First-principles data

compound; space group; theory; direct absorption at 589 nm [per μm]; efficiency of an ideal solar cell 0.5 μm thick by direct absorption [%]
K4CaPu3O12; Im-3m; r2SCAN shifted to the HSE06 gap; 0.00; 13.8
Na4FeI6F; #216; r2SCAN+U+rVV10 shifted to the HSE06 gap; 1.4; 18.5
Zn3MnTe4; P-43m; r2SCAN+rVV10 shifted to the HSE06 gap; 0.00; 13.2
K3VTe4; I-43m; r2SCAN+rVV10 shifted to the HSE06 gap; 25; 32.9